r²SCAN run on Ca2GaRhO5 (space group Cmc21) finished: Raman shift of the strongest line = 608 cm⁻¹, percentage of the total Raman spectral area in the strongest line = 21, scattering efficiency per unit path length and solid angle of the strongest Raman peak = 260 ×10⁻⁹ per cm per sr, Raman efficiency (total) = 1200 ×10⁻⁹ per cm per sr, average electronic permittivity εel = 4.95
r²SCAN run on ZnAlON (space group Pmc2_1, #26) finished: Raman shift of the strongest line = 353 cm⁻¹, percentage of the total Raman spectral area in the strongest line = 25, scattering efficiency per unit path length and solid angle of the strongest Raman peak = 51 ×10⁻⁹ per cm per sr, Raman efficiency (total) = 200 ×10⁻⁹ per cm per sr, average electronic permittivity εel = 4.20
r2SCAN+rVV10 and r2SCAN run on Se2O2F2 (space group C2, #5) finished: Raman shift of the strongest line = 250 cm⁻¹, percentage of the total Raman spectral area in the strongest line = 26, scattering efficiency per unit path length and solid angle of the strongest Raman peak = 1900 ×10⁻⁹ per cm per sr, Raman efficiency (total) = 7200 ×10⁻⁹ per cm per sr, average electronic permittivity εel = 4.05
r²SCAN run on CaLu2O4 (space group Pnma, #62) finished: Raman shift of the strongest line = 59 cm⁻¹, percentage of the total Raman spectral area in the strongest line = 17, scattering efficiency per unit path length and solid angle of the strongest Raman peak = 30 ×10⁻⁹ per cm per sr, Raman efficiency (total) = 180 ×10⁻⁹ per cm per sr, average electronic permittivity εel = 4.00
r²SCAN run on Hg2CdZnS4 (space group I-42m, #121) finished: Raman shift of the strongest line = 296 cm⁻¹, percentage of the total Raman spectral area in the strongest line = 23, scattering efficiency per unit path length and solid angle of the strongest Raman peak = 630 ×10⁻⁹ per cm per sr, Raman efficiency (total) = 2800 ×10⁻⁹ per cm per sr, average electronic permittivity εel = 7.25
r²SCAN run on rhombohedral Ba2BiSbO6 finished: Raman shift of the strongest line = 685 cm⁻¹, percentage of the total Raman spectral area in the strongest line = 66, scattering efficiency per unit path length and solid angle of the strongest Raman peak = 1100 ×10⁻⁹ per cm per sr, Raman efficiency (total) = 1700 ×10⁻⁹ per cm per sr, average electronic permittivity εel = 4.90
r²SCAN run on In2S3 (space group R-3c) finished: Raman shift of the strongest line = 292 cm⁻¹, percentage of the total Raman spectral area in the strongest line = 31, scattering efficiency per unit path length and solid angle of the strongest Raman peak = 480 ×10⁻⁹ per cm per sr, Raman efficiency (total) = 1600 ×10⁻⁹ per cm per sr, average electronic permittivity εel = 7.88; vs observed: In2S3 (I41/amd): electronic permittivity 6.5
r²SCAN run on α-tin finished: Raman shift of the strongest line = 188 cm⁻¹